First-principles data

| crystal | space group | functional | remark | result |
|---|---|---|---|---|
| Na2Be4(B2O5)(BO3)2 | P1 | r2SCAN+rVV10 | - | unit cell volume (168 atoms) 1588 Å³; volume per atom 9.450 Å³ |
| barium titanium tin oxide Ba3Ti2SnO9 | P4/mmm | PBEsol | - | unit cell volume (15 atoms) 196.4 Å³ |
| sodium gold oxide Na3AuO2 | P42/mnm | r²SCAN | - | unit cell volume (Z = 4) 425.5 Å³ |
| HfPtZnCu intermetallic | I-4m2 | PBEsol | - | unit cell volume (Z = 2) 121.1 Å³ |
| scandium chromium nitride ScCrN2 | Fmmm | r2SCAN+rVV10 | - | unit cell volume (64 atoms) 638.1 Å³ |
| Cs3SO4F | P-43m | PBEsol+D4 | - | unit cell volume (9 atoms) 200.6 Å³ |
| Y2ScInN4 | I4/mmm | PBE | - | unit cell volume 218.0 Å³; number of formula units Z 2 |
| MgPt5 | Cmmm | PET-OMAD-S (machine-learned potential) | - | unit cell volume 179.4 Å³; number of atoms in the cell 12 |
| MgAl3SiP5 | P21 | r²SCAN | - | unit cell volume (40 atoms) 828.4 Å³; volume per atom 20.71 Å³ |
| V4InC2As | P-6m2 | PET-OMAD-S (machine-learned potential) | - | unit cell volume 98.18 Å³; number of formula units Z 1; volume per atom 12.27 Å³ |
| CsMn(CO3)2 | P-1 | r2SCAN+U | - | unit cell volume 141.4 Å³; number of atoms in the cell 10 |
| Fe2CoNi intermetallic | P4/mmm | EAM (force field) | doubtful: it relaxed to a cell whose proportions differ from the given one's by over 8% | unit cell volume 137.5 Å³; number of atoms in the cell 12; volume per atom 11.46 Å³ |